{"compound": "In₂Te₄Zn", "space_group": "I4̄2m, No. 121", "method": "r2SCAN+rVV10", "unit cell volume (Z = 2) [Å³]": 470.0, "volume per atom [Å³]": 33.57}
{"compound": "K4TiO4", "space_group": "P-1", "method": "r²SCAN", "unit cell volume (Z = 2) [Å³]": 339.7}
{"compound": "Br₄Cl₂HfRb₂", "space_group": "C2/m, No. 12", "method": "r²SCAN", "unit cell volume (Z = 2) [Å³]": 593.4, "volume per atom [Å³]": 32.97}
{"compound": "Cu₉LiPd₂", "space_group": "P3̄m1, No. 164", "method": "GGA-PBEsol", "unit cell volume [Å³]": 144.0, "number of atoms in the cell": 12, "volume per atom [Å³]": 12.00}